## Bi$_{2}$InPd$_{3}$ (Cmcm)
r2SCAN meta-GGA results
volume of the unit cell: 521.3 Å³
number of formula units Z: 4

## NiPt (Pmma)
DFT (PBEsol) results
conventional cell volume: 51.38 Å³
number of formula units Z: 2

## Ag$_{4}$AuPd (C2/m)
DFT (PBEsol) results
unit cell volume (12 atoms): 195.5 Å³

## AuBa$_{3}$Pd$_{2}$Sr (R3m)
r2SCAN meta-GGA results
volume of the unit cell (hexagonal axes, Z = 3): 695.0 Å³

## AlInN$_{2}$ (R3m)
DFT-LDA results
volume of the conventional unit cell (hexagonal axes, 12 atoms): 151.8 Å³

## CuNi$_{12}$RbSb$_{2}$Zn$_{9}$ (P4/mmm)
r2SCAN meta-GGA results
volume of the conventional unit cell (25 atoms): 352.0 Å³

## Cl$_{4}$O$_{4}$ScV$_{3}$ (Fmm2)
rVV10 results
unit cell volume: 815.4 Å³
number of formula units Z: 4
volume per atom: 16.99 Å³

## Cd$_{4}$HgS$_{2}$Te$_{3}$ (R3m)
PET-OMAD-S (machine-learned potential) results
conventional cell volume (hexagonal axes): 908.9 Å³
number of formula units Z: 3

## Mg2Hg2ZnSe5 (R3m)
PET-OMat-S (machine-learned potential) results
unit cell volume (hexagonal axes): 832.6 Å³
number of atoms in the cell: 30
volume per atom: 27.75 Å³

## NaPdO6Br (P312)
mBEEF results
unit cell volume: 109.9 Å³
number of formula units Z: 1

## chalcopyrite magnesium silicon arsenide (I$\bar{4}$2d)
HSE06 hybrid DFT results
volume of the unit cell (16 atoms): 374.7 Å³

## C$_{6}$Ni$_{21}$Ti$_{2}$ (Fm$\bar{3}$m)
DFT (PBE) results
cell volume (116 atoms): 1118 Å³